{"formula": "hexagonal B1 Co3 La1 Si1", "sg": "P6/mmm, no. 191", "xc": "r²SCAN", "logarithmic volume derivative of the magnetic moment": 6.25, "bulk modulus (K) [GPa]": 174}